First-principles data

At the r²SCAN level, a dilute Pd impurity in W15Mo16Pd (space group F-43m) shows a dopant heat of solution ΔH_sol of 1.16 eV, a dopant solution energy at the solubility limit of 1.28 eV, a volume change per dopant atom of -0.8 Å³ and a binding energy E_bind between a dopant atom and a vacancy of 0.54 eV. According to r²SCAN, a dilute Nb solute in NbPd15B8 (space group Cm) has a dopant heat of solution ΔH_sol of 0.58 eV, a dopant solution energy at the solubility limit of 2.32 eV, a volume change per dopant atom of 3.8 Å³ and a binding energy E_bind between a dopant atom and a vacancy of 0.50 eV.